Computed values

r2SCAN+rVV10 predicts that P4/nmm CaHCl(001) on I4/mmm La2O2Te(102) has an ideal work of separation of 0.223 J/m², a minimum interfacial distance of 3.21 Å and an interface dipole Δ of 0.0321 eV.